We ran r²SCAN on Y5ZrN6 in C2/m and found that its shear modulus G is 138 GPa and its modulus of elasticity in tension is 331 GPa.

We ran HSE06 on La8Bi7IO32 in P1 and found that its computed bandgap is 1.5 eV.

We ran r²SCAN on CaPd4In2Al in R-3m and found that its elastic constant C11 is 180 GPa, its elastic constant C12 is 93.9 GPa, its elastic constant C13 is 57.0 GPa, its elastic constant C33 is 56.2 GPa, its elastic constant C44 is 28.9 GPa and its elastic constant C14 is -6.6 GPa.

When WAl2 in Cmcm (at 1.5 GPa) is calculated with GGA-PBEsol, the lowest optical-branch frequency at the BZ center (negative for an imaginary mode) is 125.8 cm⁻¹.

When LaBiO2S in P3m1 is calculated with r²SCAN, the La-site V_zz is -1.88 ×10²¹ V/m², the La quadrupolar asymmetry parameter η_Q is 0.00, the La quadrupolar coupling magnitude is 9.36 MHz, the highest nuclear quadrupole resonance frequency of lanthanum is 2.01 MHz, the Bi-site V_zz is -7.45 ×10²¹ V/m² and the Bi quadrupolar asymmetry parameter η_Q is 0.00.

We ran r²SCAN+U on NaLiCoO3 in C2/c and found that its computed bandgap is 1.0 eV.

We ran r²SCAN+rVV10 on 1L-MoSe2 in contact with AuAl2(111) and found that its ideal work of separation (unrelaxed) is 0.601 J/m^2, its vertical distance between the monolayer and the surface is 2.618 Å and its contact work function is 4.427 eV.

We ran GGA-PBEsol on ScAl3B2N6 in P3m1 (at 10 GPa) and found that its CBM effective mass is 0.92 m_e.

When an O interstitial in YBiO3 in Pnma is calculated with r²SCAN with HSE06 band edges (remark: further charges may be stable), the (-2/0) thermodynamic transition level above the valence band edge is 0.86 eV and the (-2/0) thermodynamic transition level below the conduction band edge is 3.08 eV.

We ran r²SCAN+U+rVV10 on NH4FePO4·H2O in Pc and found that its shear modulus G is 21.0 GPa, its modulus of elasticity in tension is 56.0 GPa, its Poisson's ratio is 0.33, its D_calc is 2.63 g cm⁻³, its bulk modulus −V(∂P/∂V) is 52.5 GPa and its universal anisotropy index A^U is 0.63. Experimentally, NH4FePO4(H2O) (orthorhombic, Pmn21) has a density of 2.57 g/cm³.

When tetragonal MnO2(100) with a fcc Au(100) overlayer is calculated with r²SCAN+rVV10, the closest atomic contact across the interface is 2.20 Å and the interface dipole potential is -2.03 eV.

We ran r²SCAN shifted to the HSE06 gap+SOC on CsAt2 in I4/mmm and found that its long-wavelength refractive index is 2.70, its optical dielectric constant is 7.29, its optical birefringence (λ → ∞) is 1.973, its birefringence at 589 nm is 0.493, its threshold energy for direct absorption of 1 per micrometer is 1.29 eV and its computed excess of the optical onset over the energy gap is 0.01 eV.